Task: estimate the DFT-r2SCAN result for Ti₂Mo (C2/m).
Answer: Mo–Mo nearest-neighbor distance 2.58 angstrom and minimum Ti–Mo interatomic distance 2.65 angstrom

Q: What does DFT-r2SCAN give for BiO₂ (I4/m)?
A: The minimum Bi–O interatomic distance is 2.19 angstrom.

Task: estimate the DFT-r2SCAN result for ScTiGe (I4/mmm).
Answer: minimum Ti–Ge interatomic distance 2.74 angstrom and minimum Sc–Ge interatomic distance 2.84 angstrom

Q: What does r2SCAN+U give for Bi₂CoO₆ (P321)?
A: The minimum Co–O interatomic distance is 1.89 angstrom and the minimum Bi–O interatomic distance is 2.10 angstrom.

Q: What does DFT-r2SCAN give for Ca₂Rh₂Si (C2/c)?
A: The minimum Rh–Si interatomic distance is 2.35 angstrom and the minimum Ca–Rh interatomic distance is 2.98 angstrom.

Q: What does r2SCAN+rVV10 give for NaNdSe₂ (R-3m)?
A: The minimum Nd–Se interatomic distance is 2.96 angstrom and the minimum Na–Se interatomic distance is 3.03 angstrom.

Q: What does r2SCAN+rVV10 give for C₄H₇N₃O₂S (P2/c)?
A: The minimum H–N interatomic distance is 1.02 angstrom, the minimum C–H interatomic distance is 1.08 angstrom, the minimum C–O interatomic distance is 1.26 angstrom, the minimum C–N interatomic distance is 1.35 angstrom and the minimum C–S interatomic distance is 1.69 angstrom.

Task: estimate the DFT-r2SCAN result for Co₃InSn₂ (P6/mmm).
Answer: minimum Co–Sn interatomic distance 2.61 angstrom and minimum Co–In interatomic distance 2.65 angstrom

Task: estimate the r2SCAN+rVV10 result for C₄H₁₄GaN (Pnma).
Answer: minimum N–H interatomic distance 1.02 angstrom, minimum H–C interatomic distance 1.09 angstrom, minimum N–C interatomic distance 1.50 angstrom and minimum H–Ga interatomic distance 1.57 angstrom

Q: What does DFT-r2SCAN give for PtAu₂Al₆ (Immm)?
A: The minimum Pt–Al interatomic distance is 2.54 angstrom and the minimum Au–Al interatomic distance is 2.60 angstrom.

Task: estimate the r2SCAN+rVV10 result for C₁₃H₁₃ClN₂O₃ (P2₁).
Answer: minimum C–Cl interatomic distance 1.74 angstrom

Task: estimate the DFT-r2SCAN result for Ta₄Nb₂Mo (P-1).
Answer: minimum Ta–Mo interatomic distance 2.76 angstrom and Nb–Nb nearest-neighbor distance 2.77 angstrom